DFT results

Task: estimate the TM result for plutonium antimonide (PuSb) [P4/mmm].
Answer: conventional cell volume (2 atoms) 49.37 Å³

Q: What does DFT (LDA) give for famatinite-type Cu$_3$AsSe$_4$?
A: The conventional cell volume (Z = 2) is 339.1 Å³.